First-principles data

PBEsol predicts that Ti4AlSb [P-1] has a unit cell volume (Z = 1) of 101.5 Å³ and a volume per atom of 16.91 Å³.
HSE06 predicts that RbAgH3 [I4/mmm] has a unit cell volume (20 atoms) of 334.7 Å³.